First-principles data

According to r2SCANh, cubic SrF<sub>2</sub> (Fm-3m) has a TO phonon at Γ of 223 cm⁻¹. Measurements on it find a zone-centre TO phonon of 217 cm⁻¹ (fluorite, infrared-active F1u mode).
According to revPBE, wakefieldite (YVO<sub>4</sub>) (remark: the highest polar mode's) has a TO phonon at Γ of 774 cm⁻¹.